ZrTa₃ (Cmmm) by r2SCAN → energy above hull (E_hull) 106 meV/atom, cohesion energy 7.29 eV per atom, electronic density of states at the Fermi level N(EF) 1.39 per eV per atom, bare electronic specific heat coefficient γ 13.12 mJ/(mol K²), density ρ 13.77 g/cm^3, ΔEf with SOC 0.095 eV per atom
Hf₃ZrPd₂ (P4mm) by r2SCAN → energy above hull (E_hull) 0.0 meV/atom, cohesion energy 6.01 eV per atom, electronic density of states at the Fermi level N(EF) 0.58 per eV per atom, bare electronic specific heat coefficient γ 8.22 mJ/(mol K²), density ρ 11.94 g/cm^3, ΔEf with SOC -0.511 eV per atom
Mg₂VPt₉ (P4/mmm) by r2SCAN → energy above hull (E_hull) 0.0 meV/atom, cohesion energy 5.55 eV per atom, electronic density of states at the Fermi level N(EF) 0.84 per eV per atom, bare electronic specific heat coefficient γ 23.9 mJ/(mol K²), density ρ 17.15 g/cm^3, ΔEf with SOC -0.594 eV per atom
D023 MnPd₃ by r2SCAN → energy above hull (E_hull) 0.0 meV/atom, cohesion energy 4.25 eV per atom, electronic density of states at the Fermi level N(EF) 0.77 per eV per atom, bare electronic specific heat coefficient γ 7.28 mJ/(mol K²), density ρ 10.46 g/cm^3
Hf3CrNi12 (P4/mmm) by r2SCAN → energy above hull (E_hull) 41 meV/atom, cohesion energy 5.24 eV per atom, electronic density of states at the Fermi level N(EF) 0.49 per eV per atom, bare electronic specific heat coefficient γ 18.7 mJ/(mol K²), density ρ 10.98 g/cm^3, ΔEf with SOC -0.340 eV per atom
Y₁₂Ni₆Zn (Im3̄) by r2SCAN → energy above hull (E_hull) 16 meV/atom, cohesion energy 4.42 eV per atom, electronic density of states at the Fermi level N(EF) 1.02 per eV per atom, bare electronic specific heat coefficient γ 45.4 mJ/(mol K²), density ρ 5.44 g/cm^3
YbPa3O8 (Pm-3m) by r2SCAN → energy above hull (E_hull) 0.0 meV/atom, cohesion energy 7.57 eV per atom, electronic density of states at the Fermi level N(EF) 0.59 per eV per atom, bare electronic specific heat coefficient γ 16.7 mJ/(mol K²), density ρ 10.48 g/cm^3, ΔEf with SOC -3.939 eV per atom
CuNb₄Se₈ (C2/m) by r²SCAN+rVV10 → energy above hull (E_hull) 14 meV/atom, cohesion energy 4.99 eV per atom, electronic density of states at the Fermi level N(EF) 0.47 per eV per atom, bare electronic specific heat coefficient γ 14.4 mJ/(mol K²), density ρ 6.64 g/cm^3
Sc₄Hf₂Sn₃C₃ (C2/c) by r2SCAN → energy above hull (E_hull) 30 meV/atom, cohesion energy 5.95 eV per atom, electronic density of states at the Fermi level N(EF) 0.30 per eV per atom, bare electronic specific heat coefficient γ 8.4 mJ/(mol K²), density ρ 7.19 g/cm^3, ΔEf with SOC -0.830 eV per atom
Y2Pt4Ga5 (Fmmm) by r2SCAN → energy above hull (E_hull) 73 meV/atom, cohesion energy 5.03 eV per atom, electronic density of states at the Fermi level N(EF) 0.25 per eV per atom, bare electronic specific heat coefficient γ 6.4 mJ/(mol K²), density ρ 10.85 g/cm^3, ΔEf with SOC -0.899 eV per atom
La4RuBi2 (I4/mmm) by r²SCAN+rVV10 → energy above hull (E_hull) 99 meV/atom, cohesion energy 4.90 eV per atom, electronic density of states at the Fermi level N(EF) 0.71 per eV per atom, bare electronic specific heat coefficient γ 11.76 mJ/(mol K²), density ρ 7.59 g/cm^3, ΔEf with SOC -0.780 eV per atom
Y₃RuGa₃Si₂ (P6̄2m) by r2SCAN → energy above hull (E_hull) 102 meV/atom, cohesion energy 4.81 eV per atom, electronic density of states at the Fermi level N(EF) 0.34 per eV per atom, bare electronic specific heat coefficient γ 7.11 mJ/(mol K²), density ρ 6.07 g/cm^3